Fe3Co3Pt2 (space group Pmmm) by EAM (force field) → volume of the conventional unit cell (8 atoms) 94.94 Å³
Ruddlesden–Popper Li$_{2}$SrNb$_{2}$O$_{7}$ (space group #139) by PET-MAD-S 1.6 (machine-learned potential) → unit-cell volume (Z = 2) 281.1 Å³
Ti$_{3}$InO (space group #63) by DFT-PBEsol → cell volume 291.2 Å³, number of formula units Z 4
ReB (space group P-6m2) by DFT (r2SCAN) → volume of the conventional unit cell 21.14 Å³, number of atoms in the cell 2
NaFeAs (space group #129) by MACE-MPA-0 (machine-learned potential) → unit-cell volume 100.4 Å³, number of atoms in the cell 6, volume per atom 16.73 Å³
BaSr$_{3}$Ti$_{2}$Ge$_{2}$O$_{12}$ (space group #123) by r2SCAN+rVV10 → conventional cell volume 232.4 Å³, number of atoms in the cell 20, volume per atom 11.62 Å³
SnGeSe$_{4}$ (space group #82) by DFT (r2SCAN) → unit cell volume 364.4 Å³, number of atoms in the cell 12, volume per atom 30.37 Å³
ScOs$_{2}$ (space group #227) by HISS → unit cell volume 390.2 Å³, number of atoms in the cell 24
Cr6N (space group P-31m) by SevenNet-l3i5 (machine-learned potential) → unit cell volume 77.72 Å³, number of formula units Z 1
La$_{2}$PdIn (space group #123) by DFT (r2SCAN) → volume of the unit cell 111.0 Å³, number of formula units Z 1, volume per atom 27.75 Å³
GeS (space group #216) by rVV10 → unit cell volume (8 atoms) 228.3 Å³
Ca$_{2}$Au$_{3}$Ga (space group #166) by DFT (r2SCAN) → cell volume V (hexagonal axes, 18 atoms) 371.7 Å³